Computed values

Task: estimate the r2SCAN result for the La-Ag-Al compound La₂AgAl₇ (space group P4mm, tetragonal).
Answer: density of states at the Fermi energy 0.24 per eV per atom

Q: What does G0W0 with the Wannier-Mott model (from r2SCAN) give for the barium zirconium telluride BaZrTe₃ (space group Pnma, orthorhombic) (remark: with the binding by the Wannier-Mott model)?
A: The calculated optical band gap (G0W0-BSE) is 0.15 eV and the G0W0-BSE energy of the first direct exciton is 0.15 eV.

Task: estimate the r2SCAN+U result for the cobalt iron vanadium oxide CoFeV₄O₁₂ (space group P1, triclinic).
Answer: Curie temperature TC 3.4 K, molecular-field ordering temperature 11 K, Weiss temperature 9.8 K, magnon energy bandwidth 3.8 meV, stiffness constant D in the magnon dispersion E = Dq² 1.6 meV Å² and Aex 0.02 pJ/m

Task: estimate the r2SCAN+rVV10 result for K2ScPaTe4 (space group P2/m).
Answer: atomic volume 33.8 Å3/atom